DFT results

Compound	Symmetry	System	Method	Remark	Result	expt.
tetragonal MnGeOS	P4/nmm	-	r²SCAN	-	log moment slope with log volume 0.18; hydrostatic bulk modulus 55.0 GPa	-
Ba3GdInS6	R-3c	(05-54) surface, ending in S over S and S	r²SCAN+rVV10	-	moment within spheres of topmost atoms (Gd) 6.95 μB	-
P21/c ZrO2(110) on I4/mmm Ba2HfS4(101)	-	-	r²SCAN+rVV10	-	work of separation 1.43 J/m²; shortest distance across 1.97 Å; interface dipole 0.367 eV	-
rhombohedral BaSrIrGa	R3m	-	GGA-PBEsol	-	energy of formation -0.4 eV/atom	-
Sr2NiCuGa2	Ibam	-	r²SCAN	-	mean Bader charge (Sr) 1.26 e; mean Bader charge (Ni) -0.58 e; mean Bader charge (Cu) -0.46 e; mean Bader charge (Ga) -0.74 e	-
C10H19NO6	P1	-	r²SCAN+rVV10	-	bulk over shear modulus 2.09; longitudinal sound speed 4.45 km/s; transverse sound speed 2.40 km/s; mean sound speed 2.68 km/s; Debye temperature 409 K; minimum lattice thermal conductivity 1.3 W/(m K)	-
tetragonal silver indium ditelluride (AgInTe2)	P-4m2	-	r²SCAN + SOC	The undoped crystal's own electrons and holes change the coefficient by 10 μV/K or more up to 10¹⁸ per cm³ at 300 K, up to 10¹⁹ at 600 K and up to 10²⁰ at 900 K, and the second set's often at heavier doping and lower temperature too. Those values, of which some even have their sign reversed, hang on the gap, and on giving electrons and holes the same relaxation time. r2SCAN usually makes a gap too narrow. HSE06 gives these bands a gap of 0.45 eV	undoped conductivity over relaxation time (a, 300 K) 0.082 ×10¹⁸ per Ω m s; undoped conductivity over relaxation time (a, 600 K) 0.56 ×10¹⁸ per Ω m s; undoped conductivity over relaxation time (a, 900 K) 1.5 ×10¹⁸ per Ω m s; undoped conductivity over relaxation time (c, 300 K) 0.064 ×10¹⁸ per Ω m s; undoped conductivity over relaxation time (c, 600 K) 0.48 ×10¹⁸ per Ω m s; undoped conductivity over relaxation time (c, 900 K) 1.3 ×10¹⁸ per Ω m s	-
cubic Rb2NaLuI6	Fm-3m	-	r²SCAN+rVV10	-	mean Bader charge (Rb) 0.89 e; mean Bader charge (Na) 0.86 e; mean Bader charge (Lu) 1.93 e; mean Bader charge (I) -0.76 e	-
tetragonal indium(II) sulfide (InS)	I4/mmm	-	GAM	doubtful: the gap is so narrow that the bands may be crossed or inverted	calculated smallest direct gap 0.366 eV	InS (β, orthorhombic): smallest direct gap 2.58 eV
KScZr2O6	Imm2	-	DD-r²SCANH	-	calculated smallest direct gap 6.337 eV	-
tetragonal strontium aluminum niobate (Sr2AlNbO6)	I4/m	+2.4% uniaxial strain parallel to [110]	HSE06+BSE	-	binding energy of the lowest direct exciton 0.655 eV; refractive index at 589 nm with excitons 2.192	-
tetragonal Nb3W2	I4/mmm	-	HSE	-	calculated band gap 0.0 eV	-